compound  space group  system  functional  maximum host-atom displacement Δr_max [angstrom]
Zr3Si3N8  No. 146  neutral copper interstitial (Cu_i), 28 atoms per supercell  GGA-PBEsol  0.278
MgO  No. 223  neutral hydrogen interstitial (H_i), 24 atoms per supercell  GGA-PBE  0.319